First-principles data

Sr2CaLa2Ce3O12 (space group No. 38) | DFT-r2SCAN | net magnetic moment: 0.00 μB/formula unit
Ca2GdTaO6 (space group P21/c) | DFT-r2SCAN (remark: the magnetic order is undecided) | magnetic moment per formula unit: 7.0 μB
LiSbO3 (space group Pnna) | DFT-PBE | total magnetic moment: 0.00 μB/formula unit
Cr2(HF2)F5 (space group No. 39) | r2SCAN+U | magnetic moment per formula unit: 0.00 μB
SnGeSe2 (space group Pmc21) | r2SCAN+rVV10 | net magnetic moment: 0.00 μB/formula unit
Cu3Al2 (space group No. 164) | DFT-r2SCAN | magnetic moment per formula unit: 0.00 μB
LiCa4B3N6 (space group Im-3m) | r2SCAN+rVV10 | magnetic moment per formula unit: 0.00 μB
TiNb7 (space group No. 139) | DFT (LDA) | magnetic moment per formula unit: 0.00 μB